## InAuSr (Pnma), under biaxial strain of +1.5% in the (001) plane
r2SCAN results
longest Sr–X distance (X = first-shell neighbor): 4.058 angstrom
out-of-plane strain ε⊥ for the (001) orientation: -1.938 %

## SrPb5Te6 (C2/m), -1.5% biaxial strain in the (001) plane
HSE06 results
longest Sr–X distance (X = first-shell neighbor): 3.300 angstrom
out-of-plane strain ε⊥ for the (001) orientation: 1.567 %